Calculated properties

Task: estimate the r²SCAN result for Cu4Si3 (P-3m1).
Answer: magnetic moment 0.00 μB/atom

Task: estimate the r²SCAN result for NbKrF7 (P2_1/c).
Answer: ε_elec from r2SCAN 2.34

Task: estimate the HSE result for ordered In0.5Ga0.5 (P-6m2).
Answer: density of states within about 0.2 eV of the Fermi energy 0.383 states/eV per atom and average vF 15.61 10⁵ m/s

Task: estimate the r2SCAN+rVV10 and r2SCAN result for MgGa2Te2Se2 (C2).
Answer: frequency of the most intense IR-active phonon 236 cm^-1, IIR of the strongest band 321 km/mol, summed IR intensity ΣI_IR 1545 km/mol and largest ωLO among the polar modes 299 cm^-1

Task: estimate the r²SCAN result for ordered Hf0.5Ti0.5GeC2 (P3m1) (remark: without LO-TO splitting).
Answer: maximum zone-center phonon frequency (no LO-TO splitting) 756 cm^-1

Task: estimate the r²SCAN result for Mg15AlPt8 (Imm2).
Answer: density of states within about 0.4 eV of the Fermi energy 0.306 states/eV per atom

Task: estimate the r2SCAN with spin–orbit coupling result for electrons in WMo2Te4Se2 (P3m1) (remark: The undoped crystal's own electrons and holes change the coefficient by 10 μV/K or more up to 10¹⁸ per cm³ at 600 K and up to 10¹⁹ at 900 K, and the second set's often at heavier doping and lower temperature too. Those values hang on the gap, and on giving electrons and holes the same relaxation time. r2SCAN usually makes a gap too narrow. HSE06 gives these bands a gap of 0.71 eV).
Answer: Seebeck coefficient α for a doping density of 1e+18/cm³ at room temperature -463 μV/K, Seebeck coefficient α for a doping density of 1e+19/cm³ at room temperature -265 μV/K, Seebeck coefficient α for a doping density of 1e+20/cm³ at room temperature -80 μV/K and Seebeck coefficient α for a doping density of 1e+21/cm³ at room temperature -37 μV/K

Task: estimate the r²SCAN result for ordered Ba1.5Ca0.5Zn (P4mm).
Answer: 5p orbital population per Ba atom (occupied states) 6.0, centre of gravity of the occupied Ba 5p states with respect to the Fermi energy -14.36 eV, 3d orbital population per Zn atom (occupied states) 10 and centre of gravity of the occupied Zn 3d states with respect to the Fermi energy -7.13 eV

Task: estimate the r2SCAN+rVV10 result for La5S6 (C2/m).
Answer: Im ε_inter at ħω = 3 eV 1.3 and Im ε_inter at ħω = 5 eV 6.6

Q: What does r²SCAN give for the (1 1 5) facet of hexavanadium tridecaoxide (V6O13) (Fmmm) (outermost layer O (out of 5 O), subsurface 4 O (out of 5 O) and V)?
A: The surface energy σ is 1.09 J m-2.

Q: What does r²SCAN give for La4Zr3O12 (P1)?
A: The C11 is 226 GPa, the C12 is 103 GPa, the C13 is 99.3 GPa, the C22 is 151 GPa, the C23 is 65.7 GPa and the C33 is 209 GPa.

Task: estimate the r²SCAN result for CaFeAsF (P4/nmm).
Answer: root-mean-square displacement of calcium along the c axis at 298 K 0.100 Å, rms thermal displacement of Ca atoms normal to the c axis at 298 K 0.089 Å, root-mean-square displacement of iron along the c axis at 298 K 0.093 Å, rms thermal displacement of Fe atoms normal to the c axis at 298 K 0.083 Å, root-mean-square displacement of arsenic along the c axis at 298 K 0.087 Å and rms thermal displacement of As atoms normal to the c axis at 298 K 0.083 Å

Task: estimate the r²SCAN result for filled skutterudite YbCo4P12.
Answer: reflectivity for light of wavelength 450 nm 49 %, reflectivity for light of wavelength 550 nm 44 %, reflectivity for light of wavelength 633 nm 39 % and reflectivity for light of wavelength 650 nm 37 %

Task: estimate the r²SCAN result for FeRh4IrPt2 (P2/m).
Answer: nearest-neighbour Fe–Rh distance 2.62 Å, nearest-neighbour Rh–Ir distance 2.64 Å and minimum Pt–Pt interatomic distance 2.70 Å

Q: What does r2SCAN+rVV10 give for indium oxybromide (InOBr) (Pmmn) (for T = 600 K)?
A: The lattice thermal conductivity κL is 2.2 W m⁻¹ K⁻¹, the isotope-pure lattice thermal conductivity (LTC) is 2.2 W m⁻¹ K⁻¹, the κL at 100 nm grain size is 1.8 W m⁻¹ K⁻¹, the lattice thermal diffusivity αL is 1.2 mm²/s, the volumetric specific heat at constant volume is 1.88 MJ/(m³ K) and the anharmonic phonon line width in % of frequency (heat-capacity-weighted average) is 6.4.

Task: estimate the MACE-MPA-0 (machine-learned potential) result for LiMgIr8Zn2Ga4 (I4/mmm).
Answer: compression modulus 208 GPa

Q: What does HSE give for ordered TiTe1.5Se0.5 (P-3m1)?
A: The calculated band gap Eg is 0.00 eV.

Q: What does HSE give for zinc-blende gallium arsenide (remark: doubtful: it includes the strain energy of another functional's geometry)?
A: The ΔHf is -0.47 eV per atom.
In the lab, it shows a formation enthalpy of -17 kcal/mol (298 K).

Q: What does r²SCAN give for Na5Ho4Si4O16F (I-4)?
A: The shear modulus is 57.2 GPa, the Young modulus is 148 GPa, the Poisson's ratio ν is 0.30, the density ρ is 5.43 g cm⁻³, the bulk modulus is 121 GPa and the universal anisotropy index A^U is 0.13.

Q: What does r2SCAN+rVV10 give for Cs2NaInBi2 (Ibam)?
A: The calculated band gap Eg is 0.65 eV.

Task: estimate the Eliashberg theory (on r2SCAN's linear response, with PBEsol's spin-orbit correction) result for ZrTaOs (P4/nmm) (spin-orbit: if heavy).
Answer: superconducting critical temperature Tc from the isotropic Eliashberg equations 0.0 K, r2SCAN superconducting critical temperature from the anisotropic Eliashberg equations with any spin–orbit coupling (SOC) correction applied 0.0 K, EPC constant λ 0.24, logarithmic average phonon frequency ω_log in r2SCAN, including any spin-orbit correction 16.4 meV, γ (r2SCAN, with SOC correction if any) 3.65 mJ/(mol K²) and electron–phonon coupling constant times mean square phonon energy (r2SCAN, including any spin–orbit correction) 87 meV²

Q: What does HSE give for the (1 1 0) facet of ordered AgCl0.5Br0.5 (I-42d) (film 6.4 angstroms in thickness)?
A: The surface ionization potential (IP) is 7.26 eV.

Q: What does r²SCAN give for Si0.78La0.22O0.52N0.92 glass (remark: a learned potential made the glass)?
A: The low-frequency dielectric constant is 11.560.

Task: estimate the r2SCAN with spin–orbit coupling result for Mg2TaVO6 (R3).
Answer: magneto-crystalline anisotropy energy density K_MCA 0.040 MJ/m³